Calculations on ZrPbSr2O6 in P21/c, #14 (calculated at 300 K) with r2SCAN meta-GGA yield a cubic-to-harmonic force ratio in percent at classical thermal displacements of 16, a four-phonon share of heat-carrying phonon scattering in per cent of 9 and a Wigner coherence term as a percentage of total κL of 12.

With r2SCAN+U, we obtain for Ca2CrF6 in P21/c a net magnetization of 0.32 T.

Calculations on Zr5Sb3O in P63/mcm, #193 with r2SCAN meta-GGA (remark: metallic, and in good metals electrons carry most of the heat) yield a B/G of 2.36, a vl of 5.13 km s⁻¹, a transverse acoustic velocity of 2.67 km s⁻¹, a mean sound velocity vm of 2.98 km s⁻¹, a T_Debye of 329 K and a minimal lattice thermal conductivity (k_min) of 0.80 W/mK.

Calculations on BiCo3O8 in R-3m, #166 (under 20 GPa pressure) with PBEsol+DMFT yield a calculated energy band gap of 0.00 eV.

With r2SCAN meta-GGA, we obtain for Hf2B2N in R-3m, #166 a shear modulus G of 218 GPa and a Young's modulus of 512 GPa.

With r2SCAN+rVV10, we obtain for AmK4P2S8 in Ibam, #72 an E_form of -1.23 eV atom⁻¹.

With DFT (PBEsol), we obtain for Cu6Si in R-3m, #166 a volume of 11.5 A^3/atom.

With r2SCAN meta-GGA, we obtain for BaNi2Cu in R-3m an average Bader charge of Ba of 1.15 e, an average Bader charge of Ni of -0.42 e and an average Bader charge of Cu of -0.32 e.